Simulation summary

formula; symmetry; system; functional; remark; result
triclinic AuAl7W12O48; P1, no. 1; -; r2SCAN; the magnetic order is undecided; "site magnetic moment (max.) 0.92 Bohr magnetons; spontaneous magnetization 0.02 T; magnetic energy difference ΔE = E_other − E_FM (lowest-energy other order) 0.0 meV per magnetic atom"
K3Zn2FeF9; C2/m; -; r²SCAN+U; -; largest sphere-integrated spin magnetisation 3.48 Bohr magnetons
tetragonal HfTiSnO6; P42nm, no. 102; -; r2SCAN; -; "mean Bader charge on hafnium atoms 2.75 e; mean Bader charge on titanium atoms 2.40 e; mean Bader charge on tin atoms 2.61 e; mean Bader charge on oxygen atoms -1.30 e"
Sr4NiRh2C5; C2/m; -; r2SCAN; -; "CIELAB lightness L* 65; CIELAB red-green coordinate a* 1; b* value 2; CIE 1976 a,b chroma 2"
tetragonal Ta2VGa2; P4/mbm, no. 127; -; r2SCAN; -; "free-carrier plasma frequency 3.46 eV; √⟨v_F²⟩ 4.36 ×10⁵ m/s; product of electrical resistivity ρ and carrier mean free path λ 18.9 ×10⁻¹⁶ Ω m²; minimum plasma energy ħω_p 3.20 eV; maximum plasma frequency 3.94 eV; product of resistivity and electron mean free path along the most favourable axis 14.0 ×10⁻¹⁶ Ω m²"
orthorhombic TlGdMnS3; Cmcm, no. 63; -; r²SCAN+rVV10; -; "m_e* along c 2.3 m_e; m_e*[100] 3.3 m_e; electron m* (∥ b) 16 m_e"
double perovskite Cs2NaScF6; -; missing F atom (V_F); r²SCAN with HSE06 band edges; -; photoluminescence linewidth at 300 K for recombination of a valence-band hole with the defect in charge state 0 0.70 eV
hexagonal HfNiP; P-6m2, no. 187; -; PBEsol; -; "near-Fermi-level density of states (DOS, window half-width ≈ 0.2 eV) 0.546 states/eV per atom; average v_F 4.303 10⁵ m/s"